Simulation summary

Task: estimate the PBEsol result for MnAg2AuS4 (space group I-42m).
Answer: density of states within about 0.4 eV of the Fermi energy 0.440 states/eV per atom, spin polarisation in the vicinity of the Fermi level 44.07 %, highest zone-center phonon frequency of the computed cell 400.6 cm-1 and largest local magnetic moment (spin contribution) 1.973 μ_B

Task: estimate the mBEEF result for HfCoSi (space group Pnma) (+3.6% shear strain between [001] and [100]).
Answer: density of states within about 0.4 eV of the Fermi energy 0.647 states/eV per atom